{"formula": "monoclinic ZrO2", "sg": "P21/c", "case": "Al on Zr's site next to Mg on Zr's site", "xc": "r2SCAN", "remark": "the host may rearrange around Al_Zr–Mg_Zr(0)", "binding energy E_b (Al_{Zr}^0 + Mg_{Zr}^0 -> (Al_{Zr}-Mg_{Zr})^0, energy released on pairing) [eV]": 1.04}
{"formula": "Cu2HgSnSSe3", "sg": "Cm", "xc": "r2SCAN+rVV10", "remark": "doubtful: it includes the strain energy of another functional's geometry", "formation enthalpy [eV/atom]": -0.35}